Simulation summary

* Ba2RuCuN [P4/mmm]: r²SCAN+rVV10 daylight through a 10 nm film 38 %, width of hyperbolic range 0.27 eV, mean interband ε2 from 800 to 2500 nm 15